Simulation summary

With r2SCAN, we obtain for CoRh6Ga in C2/m an occupation n_3d per Co atom of 7.6, a normalized first moment of the occupied Co 3d projected density of states about EF of -2.77 eV, an occupation n_4d per Rh atom of 8.2, a normalized first moment of the occupied Rh 4d projected density of states about EF of -2.99 eV, an occupation n_4s per Ga atom of 1.2 and a normalized first moment of the occupied Ga 4s projected density of states about EF of -7.51 eV.
With r2SCAN+rVV10, we obtain for P42/mnm V8N(100) on Im-3m W(100) an ideal work of separation (W_sep) of 6.30 J/m^2 and a shortest nearest-neighbour distance across the interface of 2.49 angstrom.
Calculations on a ZnGeP2(110)/GaSb(110) stack with r2SCAN+rVV10 with HSE06 band edges yield a VBO (ZnGeP2 − GaSb) of -0.607 eV and a CBO (ZnGeP2 − GaSb) of 0.647 eV.
With PET-OMAD-S (machine-learned potential), we obtain for trigonal Hf2S in #164 a second-order elastic constant C44 of 88.00 GPa, a νH of 0.299, a longitudinal sound speed in the polycrystalline material of 4.254 km s⁻¹, a speed of sound (shear waves, polycrystal) of 2.276 km s⁻¹ and a ΘD (elastic) of 284.6 K.
With r2SCAN+rVV10, we obtain for trigonal WSeS in #164 (at 600 K) a median speed of heat-carrying phonons along the highest-κ direction of 2.3 km s⁻¹ and a median relaxation time of heat-carrying phonons along the highest-κ direction of 33 ps.
Calculations on trigonal Hg2Cd4SeTe5 in #156 with PET-MAD-S 1.6 (machine-learned potential) yield a lowest optical phonon frequency at Γ (imaginary shown as negative) of 14.61 1/cm.
Calculations on orthorhombic CoAl2TeO8 in #65 with r2SCAN+U yield a mean atomic volume of 9.4 A^3/atom.
With r2SCAN, we obtain for a P–vacancy defect pair (P_{Si}–V_{Si}) in beta-Si3N4 (remark: the host may rearrange around P_Si–v_Si(-1); P_Si–v_Si can rearrange into a lower defect; v_Si can rearrange into a lower defect) a pairing energy for (P_{Si}-V_{Si})^- from P_{Si}^+ + V_{Si}^2- (positive if bound) of 1.99 eV.
With r2SCAN+rVV10, we obtain for monoclinic Tl2LaNpS4 in #10 a hole effective mass along [010] of 0.71 m_e and a hole effective mass along [101] of 1.3 m_e.
With r2SCAN, we obtain for stannite-type Cu2MnSnSe4 (+2% biaxial strain in the (001) plane, other dimensions held) a lowest optical phonon frequency at Γ (imaginary shown as negative) of 58.70 1/cm.
Calculations on rhombohedral CaTiTa3V2Co2Ru4Sb7 in #160 with PBEsol yield a mean atomic volume of 19.2 A^3/atom.
Calculations on monoclinic Ca2FeSbO6 in #14 with r2SCAN+U yield an n-type DOS effective mass of 1.9 m_e, an effective conduction band density of states (300 K) of 6.4e+19 per cm³, an energy distance to the next-lowest conduction band with the same spin orientation of 0.08 eV, a hole mass of 1.4 m_e, an effective hole mass for density of states calculations of 2.4 m_e and an effective density of states in the valence band at room temperature of 9.1e+19 per cm³.
With r2SCAN, we obtain for hexagonal Ca3Co(CN)3 in #176 a valence-band separation Ev1 − Ev2 of 0.00 eV.
Calculations on orthorhombic YbNi in #62 with r2SCAN yield a mean net atomic charge of Yb from Bader analysis of 1.23 e and a mean net atomic charge of Ni from Bader analysis of -1.23 e.
With r2SCAN with HSE06 band edges, we obtain for Cl on O's site in clinoenstatite (MgSiO3) in P21/c (site 4e at 0.13 0.02 0.74) a full width at half maximum of the emission band at room temperature for hole capture at charge 0 of 1.03 eV.
Calculations on the β-(Al0.25Ga0.75)2O3/β-Al0.75In0.25GaO3 heterojunction, strained to β-Al0.75In0.25GaO3 (−201) with a dielectric-dependent hybrid + SOC yield a CBO (β-Al0.75In0.25GaO3 − β-(Al0.25Ga0.75)2O3) of 0.197 eV, a calculated Eg(β-(Al0.25Ga0.75)2O3) of 5.390 eV and a calculated Eg(β-Al0.75In0.25GaO3) of 5.516 eV.
Calculations on triclinic GdWO4Br in #2 with r2SCAN yield a Gd-projected spin moment magnitude from a calculation with spin-orbit coupling of 6.84 μB.
Calculations on rhombohedral CaMnF6(01-12) in #148 (F termination above 2 F, from the bulk band edges) with HSE06 yield a CBM depth below vacuum of 5.53 eV.
Calculations on Sn at the As position (Sn_{As}) in monoclinic Sr2Ni2As2N in #12 (1 in 8) with HSE06 yield an energy of substitution of 0.70 eV.
Calculations on SrTiP2O8 in P-3 with PBEsol yield a lowest optical phonon frequency at Γ (imaginary shown as negative) of 45.99 1/cm, a mean high-frequency relative permittivity of 3.801, a static refractive index n(0) averaged over directions of 1.950 and a birefringence n∥ − n⊥ relative to the optic axis of -0.064.
Calculations on holes in NaNbO2F2 in P21/c with r2SCAN + SOC (remark: The holes are so heavy that they may hop rather than move in bands, which the calculation assumes) yield a thermoelectric power (TEP) at 900 K with doping of 1e+18 per cubic centimetre of 853 μV K⁻¹, a thermoelectric power (TEP) at 900 K with doping of 1e+19 per cubic centimetre of 655 μV K⁻¹, a thermoelectric power (TEP) at 900 K with doping of 1e+20 per cubic centimetre of 456 μV K⁻¹ and a thermoelectric power (TEP) at 900 K with doping of 1e+21 per cubic centimetre of 257 μV K⁻¹.
With r2SCAN + SOC, we obtain for monoclinic Ba6Ge2NF in #14 (remark: The undoped crystal's own electrons and holes change the coefficient by 10 μV/K or more up to 10¹⁸ per cm³ at 600 K and up to 10¹⁹ at 900 K, and the second set's often at heavier doping and lower temperature too. Those values hang on the gap, and on giving electrons and holes the same relaxation time. r2SCAN usually makes a gap too narrow. HSE06 gives these bands a gap of 0.78 eV) an intrinsic conductivity normalised by the relaxation time τ at room temperature of 1.8e-05 ×10¹⁸ per Ω m s, an intrinsic conductivity normalised by the relaxation time τ at 600 K of 0.020 ×10¹⁸ per Ω m s and an intrinsic conductivity normalised by the relaxation time τ at 900 K of 0.26 ×10¹⁸ per Ω m s.
With r2SCAN+rVV10, we obtain for I-42m Cu2ZnSiTe4(001) on F-43m AlSb(110) an ideal work of separation (W_sep) of 0.50 J/m^2, a shortest nearest-neighbour distance across the interface of 2.40 angstrom and an interface dipole Δ of -0.12 eV.
Calculations on monoclinic SrBiO3 with HSE06 yield a calculated band gap of 1.19 eV.